Simulation summary

revPBE+D3 gives L21 Co2MnSn a site-resolved spin magnetic moment of Co of 1.00 μB and a site-resolved spin magnetic moment of Mn of 3.11 μB. As measured, Co2MnSn (Fm-3m) has an ordered moment of 0.75 μB (L2_1, for Co) and an ordered moment of 3.6 μB (L2_1, for Mn).